Computed values

FePt [R-3m, no. 166] by GGA-PBEsol => total magnetic moment 3.12 μB/formula unit
Ag5Pt4Ni [Pmmm, no. 47] by DFT-LDA => total magnetic moment 0.04 μB/formula unit
HfGe2Si [I-42d, no. 122] by HSE06 hybrid DFT => total magnetic moment 0.00 μB/formula unit
BaCrV2O8 [P-3m1, no. 164] by GGA-PBEsol (remark: other calculations of this phase find no net moment) => total magnetic moment 2.00 μB/formula unit
V5W15Mo2SnBi [I4mm] by r2SCAN meta-GGA => total magnetic moment 0.00 μB/formula unit
NiPt2Zn [P4/mmm, no. 123] by r2SCAN meta-GGA => total magnetic moment 1.21 μB/formula unit
KBeAmF6 [P21/m] by r2SCAN meta-GGA => total magnetic moment 0.00 μB/formula unit
NaBiTiO4 [Pbcm, no. 57] by r2SCAN+rVV10 => total magnetic moment 0.00 μB/formula unit
Mo2AlSi [Cmcm, no. 63] by r2SCAN meta-GGA => total magnetic moment 0.00 μB/formula unit
KPaF6 [Cmme] by r2SCAN meta-GGA => total magnetic moment 0.00 μB/formula unit
B2 CuZr by DFT-LDA (remark: doubtful) => total magnetic moment 0.00 μB/formula unit
Tl2HgMnCl6 [C2/m, no. 12] by r2SCAN+U+rVV10 => total magnetic moment 0.00 μB/formula unit
hematite (Fe2O3) by r2SCAN meta-GGA => total magnetic moment 0.00 μB/formula unit
GaAl2Se3 [P-31m, no. 162] by r2SCAN+rVV10 => total magnetic moment 0.00 μB/formula unit
BaIn2V4O12 [I-4, no. 82] by PBE+U => total magnetic moment 0.00 μB/formula unit
TlSc8Se3S9 [P-3m1, no. 164] by r2SCAN meta-GGA => total magnetic moment 0.00 μB/formula unit
EuS3 [P-421m, no. 113] by r2SCAN+D3 => total magnetic moment 7.0 μB/formula unit
TlAgMnSnBr6 [R3, no. 146] by PBEsol+SOC (remark: another spin order may be lower) => total magnetic moment 5.00 μB/formula unit
NbVI6 [P-31m, no. 162] by MS0 (remark: other calculations of this phase find no net moment) => total magnetic moment 2.00 μB/formula unit
CsCoSi3O8 [C2, no. 5] by PBE+U => total magnetic moment 0.00 μB/formula unit
antiferrodistortive SrTiO3 by r2SCAN+U => total magnetic moment 0.00 μB/formula unit
La4Cu2Te3 [C2/m, no. 12] by GGA-PBEsol => total magnetic moment 0.00 μB/formula unit
YAl2 [P63/mmc, no. 194] by r2SCAN meta-GGA => total magnetic moment 0.00 μB/formula unit
CrAs [Pnma] by PBE0 (remark: in its own antiferromagnetic order) => total magnetic moment 0.00 μB/formula unit
V2AgZn4Ga [P4/mmm, no. 123] by r2SCAN+rVV10 => total magnetic moment 0.00 μB/formula unit
Cs3OsS4 [I4/mmm, no. 139] by GGA-PBEsol (remark: another spin order may be lower) => total magnetic moment 0.72 μB/formula unit
CaGa2P2 [P63/mmc, no. 194] by r2SCAN+rVV10 => total magnetic moment 0.00 μB/formula unit
CoNi3Mn2 [P2/m, no. 10] by vdW-DF (remark: not the ground state) => total magnetic moment 7.94 μB/formula unit
NiPtCuGa [F-43m] by r2SCAN meta-GGA => total magnetic moment 0.14 μB/formula unit
Mg3VIr4 [P4/mmm, no. 123] by r2SCAN meta-GGA => total magnetic moment 0.00 μB/formula unit
ZnHf4N3 [P63/mmc, no. 194] by r2SCAN meta-GGA => total magnetic moment 0.00 μB/formula unit
Ag2IrGa [P4/nmm, no. 129] by r2SCAN meta-GGA => total magnetic moment 0.00 μB/formula unit